{"formula": "monoclinic Zr₃S₃Se₂Te", "sg": "Cm, #8", "case": "+1.5% (001) biaxial strain", "xc": "r2SCAN+D3(BJ)", "energy difference ΔE with respect to the unstrained lattice [meV per atom]": 4.808, "average in-plane stress (σxx + σyy)/2 (tensile > 0) [GPa]": 1.977}
{"formula": "orthorhombic KNa₂ZnH₅", "sg": "Immm, #71", "case": "-1.5% biaxial strain in (001), no Poisson relaxation", "xc": "WC", "energy difference ΔE with respect to the unstrained lattice [meV per atom]": 1.450, "average in-plane stress (σxx + σyy)/2 (tensile > 0) [GPa]": -1.242}
{"formula": "orthorhombic PbO₂", "sg": "Pnma, #62", "case": "+1% uniaxial strain parallel to [010]", "xc": "DFT (PBEsol)", "energy difference ΔE with respect to the unstrained lattice [meV per atom]": 0.455, "uniaxial stress σ (positive in tension) [GPa]": 1.229}
{"formula": "tetragonal Si₇C", "sg": "P-4m2, #115", "case": "+1% biaxial strain in (001), no Poisson relaxation", "xc": "MEAM (force field)", "energy difference ΔE with respect to the unstrained lattice [meV per atom]": 2.642, "average in-plane stress (σxx + σyy)/2 (tensile > 0) [GPa]": 2.372}
{"formula": "tetragonal Pt₂NiGa", "sg": "P4/mmm, #123", "case": "applied [001]–[100] shear of +2.25%", "xc": "MACE-MPA-0 (machine-learned potential)", "energy difference ΔE with respect to the unstrained lattice [meV per atom]": 1.941, "tangential stress [GPa]": 1.970}
{"formula": "monoclinic In₃Ga₂P₂Sb₃", "sg": "C2, #5", "case": "+1.6% biaxial strain in (010), no Poisson relaxation", "xc": "DFT (PBEsol)", "energy difference ΔE with respect to the unstrained lattice [meV per atom]": 5.183, "average in-plane stress (σxx + σyy)/2 (tensile > 0) [GPa]": 1.759}
{"formula": "rhombohedral Sb₄Te₃", "sg": "R-3m, #166", "case": "-1.5% uniaxial strain parallel to [11-20]", "xc": "r2SCAN meta-GGA", "energy difference ΔE with respect to the unstrained lattice [meV per atom]": 1.119, "uniaxial stress σ (positive in tension) [GPa]": -0.716}
{"formula": "4H-ZnS", "case": "-1.2% uniaxial strain parallel to [11-20]", "xc": "r2SCAN meta-GGA", "energy difference ΔE with respect to the unstrained lattice [meV per atom]": 0.868, "uniaxial stress σ (positive in tension) [GPa]": -1.188}
{"formula": "trigonal Hg₃Zn₃Se₄Te₂", "sg": "P3m1, #156", "case": "-4.5% uniaxial strain parallel to [0001]", "xc": "DFT (PBEsol)", "energy difference ΔE with respect to the unstrained lattice [meV per atom]": 12.39, "uniaxial stress σ (positive in tension) [GPa]": -3.024}
{"formula": "In4AlAs5", "sg": "Cm", "case": "+1.5% biaxial strain in the (100) plane, other dimensions held", "xc": "MACE-MPA-0 (machine-learned potential)", "energy difference ΔE with respect to the unstrained lattice [meV per atom]": 5.003, "average in-plane stress (σxx + σyy)/2 (tensile > 0) [GPa]": 1.825}
{"formula": "2H-WS₂", "case": "+2% uniaxial strain parallel to [11-20]", "xc": "r2SCAN+D3(BJ)", "energy difference ΔE with respect to the unstrained lattice [meV per atom]": 5.052, "uniaxial stress σ (positive in tension) [GPa]": 4.495}
{"formula": "rhombohedral Na₂TaBiO₆", "sg": "R3, #146", "case": "+1.6% (0001) biaxial strain", "xc": "PET-OMat-S (machine-learned potential)", "energy difference ΔE with respect to the unstrained lattice [meV per atom]": 4.388, "average in-plane stress (σxx + σyy)/2 (tensile > 0) [GPa]": 3.477}